According to HISS, cubic Pt₇Co (Fm3̄m) has a density of states within about 0.2 eV of the Fermi level of 0.424 states/eV per atom, a spin polarisation near the Fermi level of -32.56 % and a largest spin moment on one atom of 2.549 μB.
At the r2SCAN with HSE06 band edges level, a crystalline W₃Cr/a-Al₂O₃ gate stack, with 7 interfacial O atoms per nm² (remark: a learned potential made the glass; doubtful) shows a hole barrier of 3.719 eV.
At the r2SCAN level, monoclinic Sc₆InAs₂Te₃ (C2/m) shows a formation energy of -1.26 eV per atom.
According to r2SCAN, triclinic Ca₂Zn₇F₁₈ (P1̄) has a mean Bader charge (Ca) of 1.73 e, a mean Bader charge (Zn) of 1.51 e and a mean Bader charge (F) of -0.78 e.
According to r2SCAN, hexagonal NbAuAl (P6₃/mmc) has a sizes of spin moments (with spin-orbit coupling, Nb) of 0.18 μB.
At the LDA level, V_Cu⁰ (site 3 of 4) in hexagonal Cu₃P (24-atom supercell) shows a density of states within about 0.4 eV of the Fermi level of 0.177 states/eV per atom.
According to r2SCAN, amorphous In54Ga19Al14Sn13 oxide (remark: a learned potential made the glass) has a static dielectric constant of 13.759.
At the optB86b-vdW level, triclinic Po₃SeS₅ (P1) (remark: doubtful: it includes the strain energy of another functional's geometry) shows a formation energy of -0.09 eV per atom.